Formula, Space group, System, Method, Result
Mn7GaN2, P4/mmm, -, DFT (r2SCAN), permittivity at 633 nm (ε1) 4.3; permittivity at 633 nm (ε2) 17
SnGeBi4Te8, Cm, +3% uniaxial strain along [010], MACE-MPA-0+D3(BJ) (machine-learned potential), "energy relative to the unstrained cell 3.081 meV/atom; uniaxial stress, positive in tension 1.006 GPa"
NbMoPt6Zn4, I4/mmm, -, hybrid DFT (HSE06), volume 15 Å³ per atom
HfZr3Pb2As2, P-3m1, "ordered, space group P-3m1, 17% unlike pairs", HSEsol+SOC, density of states within about 0.4 eV of the Fermi level 0.598 states/eV per atom
Sc5MoN6, C2/m, -, DFT (r2SCAN), shear modulus 172 GPa; Young's modulus 410 GPa; Poisson ratio 0.19; density 5.06 g/cm³; hydrostatic bulk modulus 222 GPa; universal anisotropy index 0.01
Sc4Bi2O, I4/mmm, -, DFT (r2SCAN), bulk modulus 80 GPa
Cd3SeS2, Fdd2, -, r2SCAN and r2SCAN+rVV10, electronic permittivity 5.83; ionic permittivity 3.44; refractive index 2.41; birefringence 0.003; reflectance below the gap 0.172; electronic polarisability 23.1 Å³ per formula unit
Mo2Mn21C6, Fm-3m, -, DFT (r2SCAN), "electrons per atom (filled shells, Mo 4d) 5.4; band centre from the Fermi level (filled shells, Mo 4d) -2.76 eV; electrons per atom (filled shells, Mn 3d) 5.7; band centre from the Fermi level (filled shells, Mn 3d) -2.70 eV; electrons per atom (filled shells, C 2p) 3.5; band centre from the Fermi level (filled shells, C 2p) -5.28 eV"
LaNiIn, Pnma, -, DFT (r2SCAN), field gradient Vzz (La) 9.98 ×10²¹ V/m²; field gradient's asymmetry (La) 0.27; quadrupole coupling size (La) 49.7 MHz; highest NQR line (La) 10.6 MHz; field gradient Vzz (Ni) 8.04 ×10²¹ V/m²; field gradient's asymmetry (Ni) 0.29
LuV2O6, P-1, temperature: 300 K, r2SCAN+U, lattice thermal conductivity 4.5 W/(m K); isotopically pure lattice thermal conductivity 4.5 W/(m K); lattice thermal conductivity in 100 nm grains 3.1 W/(m K); lattice thermal diffusivity 1.7 mm²/s; isochoric heat capacity 2.62 MJ/(m³ K); heat capacity weighted anharmonic linewidth percent of frequency 2.3
Y2Si2O7, P2_1/m, "nitrogen dopant on an oxygen site, Wyck. 2e, frac. coords [0.99, 0.25, 0.34]", r2SCAN with HSE06 band edges, zero phonon line (electron capture at charge 0) 4.99 eV; relaxation energy (electron capture at charge 0) 1.34 eV; mean phonon energy (electron capture at charge 0) 77 meV; lower bound on the Huang Rhys factor (electron capture at charge 0) 17.5; emission peak if radiative (electron capture at charge 0) 3.65 eV
ScNiO3, R-3c, -, TM, magnetic moment 0.2 μB per atom